Formula  Symmetry  Case  Functional  Result
CaCuO$_2$  P4/mmm, No. 123  +1.5% uniaxial strain along [110]  r²SCAN  lowest zone-center optical phonon frequency (negative if imaginary) 142.9 1/cm
In7Ga2Bi2  C2/m  -  r²SCAN  average QTAIM atomic volume of In 26.3 Å^3; average QTAIM atomic volume of Ga 21.9 Å^3; average QTAIM atomic volume of Bi 31.3 Å^3
IrAsP  P2$_1$/c, No. 14  -  r²SCAN  C$_{11}$ 351 GPa; C$_{12}$ 85.2 GPa; C$_{13}$ 95.8 GPa; C$_{22}$ 443 GPa; C$_{23}$ 80.6 GPa; C$_{33}$ 377 GPa
Tl3BSe3  P21/m  -  r²SCAN+rVV10  ΔH$_f$ -0.38 eV per atom